First-principles data

1. FeBa$_{3}$SbO$_{7}$(1 0 0) [I4mm, #107]: r2SCAN+U E$_{surf}$ 0.99 J/m²
2. Ga$_{2}$Hg$_{6}$Se$_{9}$(1 0 1) [P$\bar{4}$n2, #118]: r²SCAN E$_{surf}$ 0.31 J/m²
3. ZnNi$_{2}$La$_{2}$(1 0 0) [Immm, #71], 4.3-Å-thick slab: HSE06 (remark: doubtful: it includes the strain energy of another functional's geometry) E$_{surf}$ 0.91 J/m²
4. PtCa$_{3}$Sr(1 1 0) [Cmmm, #65]: r²SCAN E$_{surf}$ 0.48 J/m²